Computed values

1. SrNiRuO6 (space group C2), (021) facet, top layer O, then 2 O, from the bulk band edges: r2SCAN+U surface electron affinity 6.34 eV
2. C20H28N8Na2NiO6 (space group P-1), (012) facet, top layer N (out of NH), then H (out of 3 H), C (out of C2O), H (out of CNH), CN (out of C2NH2), H (out of CH), C (out of CH), CH2 (out of C2NH2), OH, CN (out of CNH), CO (out of C2O), 2 H (out of 3 H), Na, H (out of NH) and C, from the bulk band edges: r2SCAN+rVV10 surface electron affinity 2.18 eV
3. SrCaGe (space group F-43m), (110) surface, 13.0 Å film: HSE06 surface electron affinity 2.85 eV
4. K2S3 (space group Cmc21), (100) facet, 7.2 Å film: PBEsol surface electron affinity 3.07 eV
5. Cu2HgSiTeS3 (space group Cm), (010) surface, ending in CuS over HgSiTeS, from the bulk band edges: HSE06 surface electron affinity 4.76 eV
6. K2Mn(SO4)2·2H2O (space group P-1), (100) surface, ending in O over O, O and H, from the bulk band edges: r2SCAN+U surface electron affinity 1.11 eV
7. Ca2CdSb2 (space group Pnma), (100) facet, 10.7 Å film: HSE06 surface electron affinity 2.13 eV
8. Cd2TeSe (space group P-4m2), (100) surface, ending in CdTe over CdSe, from the bulk band edges: HSE06 surface electron affinity 4.58 eV
9. Bi3In5S12 (space group C2/m), (20-1) surface, ending in half a plane of In over 2 S, from the bulk band edges: r2SCAN surface electron affinity 5.15 eV
10. CdSnGe2O6 (space group C2/c), (001) facet, 10.5 Å film: PBEsol surface electron affinity 4.05 eV
11. LiBa3Ru2O9 (space group Cmcm), (001) surface, ending in BaO3 over Ru, from the bulk band edges: HSE06 surface electron affinity 4.70 eV
12. half-Heusler DyPtSb, (311) facet, top layer half a layer of Dy, then Pt, from the bulk band edges: r2SCAN (remark: 4f levels left out) surface electron affinity 3.13 eV